First-principles data

Task: estimate the r2SCAN result for YMo2N5 (space group #14).
Answer: net magnetization 0.00 μB per atom

Task: estimate the r2SCAN+U+rVV10 result for Tl2PbVCl6 (space group #2).
Answer: net magnetization 0.00 μB per atom

Task: estimate the PBEsol result for CrCu5 (space group #8).
Answer: net magnetization 0.00 μB per atom

Task: estimate the r2SCAN+rVV10 result for KB18N18(N3) (space group Pm).
Answer: net magnetization 0.00 μB per atom

Task: estimate the r2SCAN+rVV10 result for MgAuScSiS4 (space group #2).
Answer: net magnetization 0.00 μB per atom

Task: estimate the r2SCAN result for Y3NiSi3 (space group #12).
Answer: net magnetization 0.03 μB per atom

Task: estimate the HSE06 result for Co2CrS4 (space group #121) (remark: doubtful).
Answer: net magnetization 0.57 μB per atom

Q: What does HSE12s give for the (0001) surface of Li2NiO2 (space group P-3m1) (9.9 Å film)?
A: The net magnetization is 0.40 μB per atom.